Simulation summary

We ran r2SCAN+rVV10 on Fm-3m CdO(100) on F-43m BP(110) and found that its ideal work of separation is 1.61 J/m^2 and its shortest distance across the interface is 1.45 angstrom.